First-principles data

Calculations on C12H10Br2HgN2 (space group P-1) with r2SCAN+rVV10 yield a unit cell volume of 632.3 Å³ and a number of formula units Z of 2.
With HSE03, we obtain for half-Heusler TiPtSn a cell volume V of 235.3 Å³, a number of formula units Z of 4 and a volume per atom of 19.60 Å³.
Calculations on Rh5Sb3 (space group Cmmm) with PBEsol yield a cell volume V of 257.5 Å³ and a number of formula units Z of 2.
With r2SCAN, we obtain for GaSiF5 (space group Immm) a cell volume of 216.7 Å³ and a number of formula units Z of 2.
Calculations on SrBi2S6 (space group P-31m) with PET-OMAD-S (machine-learned potential) yield a unit cell volume of 243.4 Å³ and a number of atoms in the cell of 9.
Calculations on Ni4CuAgAl2 (space group Cmmm) with HISS yield a cell volume (Z = 2) of 191.4 Å³.
Calculations on rock-salt CaO (space group Fm-3m) with MACE-MPA-0+D3(BJ) (machine-learned potential) yield a unit cell volume (8 atoms) of 109.6 Å³.
Calculations on BaHBrCl (space group Pm) with SevenNet-l3i5 (machine-learned potential) yield a unit cell volume (8 atoms) of 224.6 Å³.
Calculations on C7H5NO5 (space group P-1) with SevenNet-0+D3(BJ) (machine-learned potential) yield a volume of the unit cell of 371.7 Å³ and a number of formula units Z of 2.
Calculations on Y2ReOs3 (space group P63/mmc) with PBE yield a unit cell volume (12 atoms) of 219.1 Å³.
With PET-MAD-S 1.6 (machine-learned potential), we obtain for gallium antimonide (space group I-4m2) a unit-cell volume (Z = 2) of 93.75 Å³.
Calculations on V5Zn (space group Cmmm) with r2SCAN yield a cell volume (12 atoms) of 159.8 Å³.
Calculations on zinc indate (space group Imma) with PBEsol yield a conventional cell volume (Z = 4) of 353.4 Å³ and a volume per atom of 12.62 Å³.
Calculations on NaPbCoH6 (space group F-43m) with PBEsol yield a volume of the unit cell of 365.1 Å³ and a number of formula units Z of 4.
With r2SCAN+rVV10, we obtain for La5CTe4 (space group I4) a volume of the conventional unit cell (Z = 2) of 627.2 Å³.
Calculations on Na3SeS2 (space group P-62m) with r2SCAN+rVV10 yield a unit cell volume (Z = 2) of 277.8 Å³.
With r2SCAN, we obtain for Ga5Si (space group R-3m) a unit-cell volume (hexagonal axes, 72 atoms) of 1528 Å³ and a volume per atom of 21.22 Å³.
With AM05, we obtain for AlWCN (space group P3m1) a unit cell volume (Z = 1) of 46.86 Å³.
With HSE06, we obtain for Ag2ZnSiS2Se2 (space group C2) a unit-cell volume of 362.4 Å³ and a number of atoms in the cell of 16.
Calculations on MnFe2 (space group Fmmm) with MEAM (force field) yield a unit cell volume (Z = 4) of 142.7 Å³ and a volume per atom of 11.89 Å³.
Calculations on L1₀-ordered AgAu with optB88-vdW yield a volume of the unit cell (2 atoms) of 35.48 Å³.
Calculations on ZrTiAg (space group I4mm) with EAM (force field) yield a cell volume V (Z = 2) of 117.4 Å³ and a volume per atom of 19.57 Å³.
With PBEsol, we obtain for Sc2PSe (space group R-3m) a unit cell volume (hexagonal axes, 12 atoms) of 226.8 Å³.
With r2SCAN, we obtain for CuMg2InS4 (space group I-42m) a cell volume V of 351.0 Å³ and a number of formula units Z of 2.
With r2SCAN, we obtain for MgGa2Al2 (space group C2/c) a unit cell volume (Z = 4) of 355.0 Å³.
Calculations on zinc tin nitride (space group P3m1) with r2SCAN+rVV10 yield a unit-cell volume of 48.32 Å³ and a number of atoms in the cell of 4.
Calculations on Y6SnGeC2 (space group Fm-3m) with PET-OMat-S (machine-learned potential) yield a cell volume of 914.2 Å³ and a number of formula units Z of 4.
Calculations on silver indium sulfide (space group Pmn2_1) with MS0 yield a conventional cell volume of 202.4 Å³, a number of atoms in the cell of 8 and a volume per atom of 25.30 Å³.
Calculations on Cs2Ni3PbF12 (space group R-3m) with PBE+U yield a unit cell volume (hexagonal axes) of 927.2 Å³ and a number of atoms in the cell of 54.
With PBEsol, we obtain for Nb3V2N5 (space group R-3m) a conventional cell volume (hexagonal axes, 30 atoms) of 291.1 Å³ and a volume per atom of 9.703 Å³.
Calculations on Zn3STe2 (space group P1) with PET-OMat-S (machine-learned potential) yield a unit-cell volume of 284.0 Å³ and a number of formula units Z of 2.
With r2SCAN+U, we obtain for chromium arsenate (space group P2_1/c) a unit cell volume of 114.4 Å³ and a number of atoms in the cell of 12.